First-principles data

| crystal | symmetry | system | method | lowest optical phonon at the zone centre (negative if imaginary) [cm⁻¹] |
|---|---|---|---|---|
| AgSc₂AsSe₂ | I-4m2, No. 119 | lattice fixed to that of AgGa₂AsSe₂ | BEEF-vdW | -30.37 |